Crystal	Space group	Theory	Bulk-to-shear modulus ratio	P-wave velocity V_P [km s⁻¹]	Sound velocity v_T (shear mode) [km s⁻¹]	v_m [km s⁻¹]	Debye temperature [K]	Minimal lattice thermal conductivity (k_min) [W/(m·K)]
Ag2TeO3	P21/c	r²SCAN	4.47	2.62	1.09	1.23	148	0.43